Simulation summary

r2SCAN+rVV10 predicts that Ba3GeO4 (Pmn21) has a volume of 19.8 Å³/atom.
PBEsol gives BaAuBiS3 (P21/m) a volume of 24.3 Å³/atom.
rVV10 gives YHTeSe (Pm) (remark: without LO-TO splitting) a highest zone-center phonon of 2239 cm-1.
r2SCAN predicts that orthorhombic MnFeP (Pnma) has a rms displacement along one axis at 298 K (Mn) of 0.071 Å, a rms displacement along one axis at 298 K (Fe) of 0.057 Å and a rms displacement along one axis at 298 K (P) of 0.061 Å.
vdW-DF3-opt2 predicts that CsPbI2Br (Pnma) has a formation energy of -1.12 eV/atom.
r2SCAN predicts that TlWAsO6 (Ima2) has a mean Bader basin volume (Tl) of 29.7 Å³, a mean Bader basin volume (W) of 8.8 Å³, a mean Bader basin volume (As) of 5.7 Å³ and a mean Bader basin volume (O) of 12.9 Å³.
r2SCAN shifted to the HSE06 gap predicts that KCd4V3O12 (Cc) has a refractive index at 589 nm (nearly perpendicular to the bc plane) of 2.03, a refractive index at 589 nm (at 9° from c) of 2.09 and a refractive index at 589 nm (along b) of 2.11.
r2SCAN gives BaRhPdSn2 (I-4m2) a resistivity times mean free path along worst axis of 25.4 ×10⁻¹⁶ Ω m².
r2SCAN gives Ac2IF5 (Immm) an electrons per atom (filled shells, Ac 6d) of 0.9, a band centre from the valence band top (filled shells, Ac 6d) of -4.08 eV, an electrons per atom (filled shells, Ac 5f) of 0.4, a band centre from the valence band top (filled shells, Ac 5f) of -3.62 eV, an electrons per atom (filled shells, I 5p) of 5.3 and a band centre from the valence band top (filled shells, I 5p) of -0.69 eV.
HSE06 predicts that the Ge(Al)-Be(Al) associate in 2H-aluminum nitride has a binding energy (positive if they attract) (Fermi level at the valence band's top) of 0.09 eV, a binding energy (positive if they attract) (Fermi level at mid-gap) of 0.65 eV, a binding energy (positive if they attract) (Fermi level at the conduction band's bottom) of -0.21 eV and a binding energy (positive if they attract) (between neutral defects) of 4.87 eV.
r2SCAN predicts that SrNi5Sn2 (Immm) has a reflectance (450 nm) of 47 %, a reflectance (550 nm) of 53 %, a reflectance (633 nm) of 59 % and a reflectance (650 nm) of 61 %.
r2SCAN predicts that MnCu3 (I4/mmm) has a wavelength (dip in reflectance) of 510 nm and a reflectance (dip in reflectance) of 46 %.